Calculated properties

compound; symmetry; theory; result
Pt₂SmSi₂; P4/nmm, #129; r²SCAN; "D_calc 11.33 g/cm3; energy relative to competing phases -85 meV per atom; density of states at the Fermi energy 0.45 per eV per atom"
Au₃K₄F₁₃; C2/m, #12; r²SCAN; "D_calc 4.42 g/cm3; cohesive energy (E_coh) 3.27 eV per atom"
Be₂Ni₄Hf₃Si₂; Immm, #71; r²SCAN; "D_calc 9.67 g/cm3; cohesive energy (E_coh) 5.59 eV per atom; density of states at the Fermi energy 0.43 per eV per atom"
Zn₂AuPt; Cmmm, #65; GGA-PBE; "D_calc 14.16 g/cm3; energy relative to competing phases 23 meV per atom; cohesive energy (E_coh) 3.07 eV per atom; density of states at the Fermi energy 0.28 per eV per atom"